Simulation summary

Formula	Symmetry	System	Method	Remark	Result
orthorhombic C₆H₁₂Cl₂GeSe₂	Cmc2₁	negative charge carriers (e⁻)	HSE06+SOC	-	Seebeck coefficient at room temperature and a carrier concentration of 1e+18 cm⁻³ -606 μV/K; Seebeck coefficient at room temperature and a carrier concentration of 1e+19 cm⁻³ -409 μV/K; Seebeck coefficient at room temperature and a carrier concentration of 1e+20 cm⁻³ -222 μV/K; Seebeck coefficient at room temperature and a carrier concentration of 1e+21 cm⁻³ -67 μV/K
orthorhombic Ca₃Ag₂Ga₉	Pmmn	-	r2SCAN meta-GGA	-	mass density 5.92 g/cm³; E_compound − E_competing phases 7 meV per atom; E_coh 3.11 eV per atom; D(EF) 0.21 per eV per atom
K2LaIO6	Fm-3m	-	r2SCAN meta-GGA	-	me* (DOS) 1.2 m_0; Nc at room temperature 3.2e+19 per cm³; gap to the next-higher conduction band 2.24 eV; hole effective mass mh* 2.7 m_0; hole DOS effective mass 10 m_0; hole effective density of states (Nv) at room temperature 8.5e+20 per cm³
TiSSe	I212121	-1% uniaxial strain along [010]	GFN1-xTB (tight binding)	doubtful: it relaxed to a cell whose proportions differ from the given one's by over 8%	calculated direct band gap 0.991 eV
trigonal BaRe₂O₈ (barium perrhenate)	P-3m1	-	HSE06 hybrid DFT	-	calculated Eg (1L) 5.95 eV
LaRhZn	P-62m	-	r2SCAN meta-GGA	-	interband contribution to ε2 at 3 eV 14; interband contribution to ε2 at 5 eV 8.0
amorphous Si54Ge22Ti16B8 oxide	-	-	r2SCAN+rVV10	a learned potential made the glass	ρ 2.620 g/cm³; Young's modulus (Y) 53.613 GPa; mean cation coordination number 3.990; average bond length 1.671 angstrom; energy of formation -2.685 eV per atom
hexagonal CePt₂Sn	P6₃/mmc	-	r2SCAN meta-GGA	-	Ce 5d contribution to N(EF) in states per eV per Ce atom 0.56; Ce 4f contribution to N(EF) in states per eV per Ce atom 2.50; Pt 5d contribution to N(EF) in states per eV per Pt atom 0.21; Sn 5s contribution to N(EF) in states per eV per Sn atom 0.030; Sn 5p contribution to N(EF) in states per eV per Sn atom 0.52
orthorhombic LaSn	Cmcm	-	r2SCAN meta-GGA	-	superconducting Tc for a Coulomb pseudopotential of 0.10 0.28 K; superconducting Tc for a Coulomb pseudopotential of 0.16 0.00 K
tetragonal NiIrZn₂	P4/mmm	-	PBEsol+SOC	-	free-carrier plasma frequency 5.1 eV; root mean square electron velocity on the Fermi surface 0.64 ×10⁶ m/s; DOS at EF summed over both spin channels 0.31 per eV per atom; EPC constant λ 0.13; λtr 0.14; phonon energy at 50% of the integrated transport EPC strength λtr 12 meV
monoclinic LaAcCuSe₄	P2₁/m	-	r2SCAN+rVV10	-	number of electrons in occupied 5d states per La atom 1.8; number of electrons in occupied 4f states per La atom 0.2; lanthanum 4f band centre (filled states only, Fermi level at zero) -2.12 eV; number of electrons in occupied 3d states per Cu atom 9.7; copper 3d band centre (filled states only, Fermi level at zero) -2.75 eV; number of electrons in occupied 6d states per Ac atom 1.8
IrMoO5	I4/mmm	-	r2SCAN+rVV10	-	max. atomic moment 0.58 μ_B; magnetisation μ0M 0.00 T; absolute value of the spin polarization at EF 0.00 %; ferromagnetic stabilization energy relative to the lowest competing magnetic order -50 meV per magnetic atom